At the DFT-r2SCAN level, AsBaO3 in #1 shows an electron band mass of 1.40 m_e.
At the r2SCAN+D3(BJ) level, C6H4N2O in #14 (at p = 1 GPa) (remark: doubtful) shows an electron band mass of 5.69 m_e.
According to DFT-r2SCAN, M'-type GdO4Ta has an electron band mass of 2.40 m_e.
According to HSE06 with spin-orbit coupling where it matters, over all directions, Ag2HgGeTe4 in I-4 has an electron band mass of 0.05 m_e.
According to r2SCAN+U+rVV10, MnF2·2H2O in #12 has an electron band mass of 0.52 m_e.
According to DFT-r2SCAN, Be2CsF8In in #12 has an electron band mass of 0.94 m_e.
At the r2SCAN+U level, CuF12K4Ni3 in #229 shows an electron band mass of 10.00 m_e.
At the HSE06 with spin-orbit coupling where it matters, over all directions level, AgNbO3 in #63 shows an electron band mass of 0.45 m_e.
At the r2SCAN+U level, CaMnB2O5 in P21/c shows an electron band mass of 0.55 m_e.
According to r2SCAN+rVV10, HgPbS2 in #11 has an electron band mass of 0.18 m_e.
At the HISS level, Ag6CsRbTe4 in #12 shows an electron band mass of 0.65 m_e.
According to MS2, Al2MgO6Sn in #164 has an electron band mass of 0.42 m_e.
At the r2SCAN+rVV10 level, BrINaTl in #160 shows an electron band mass of 0.69 m_e.
According to HSE06+D3(BJ), a 2D form of S3TeW2 in #12 (1 ML) has an electron band mass of 0.39 m_e.
At the r2SCAN+rVV10 level, Na2PaSe3 in #12 shows an electron band mass of 9.80 m_e.
At the TASK level, SrHN in I4mm shows an electron band mass of 0.38 m_e.
At the DFT-r2SCAN level, H6IrKRb2 in #225 shows an electron band mass of 0.63 m_e.
At the r2SCAN+rVV10 level, Se3Si2Te in #8 shows an electron band mass of 0.62 m_e.
According to DFT-HSE06, NaNbO3 in Pm-3m (at 4 GPa) (remark: doubtful) has an electron band mass of 0.40 m_e.
According to r2SCAN+U, CoO6SbSr2 in #12 has an electron band mass of 11.00 m_e.
According to r2SCAN+rVV10, AsCl6HgLi in #5 has an electron band mass of 0.62 m_e.
According to DFT-r2SCAN, Cu3P7Sn in #11 has an electron band mass of 0.32 m_e.
According to r2SCAN+rVV10, AgRbSe3Th in #63 has an electron band mass of 1.10 m_e.
At the revTPSS level, Be3Cd2O5 in #119 shows an electron band mass of 0.27 m_e.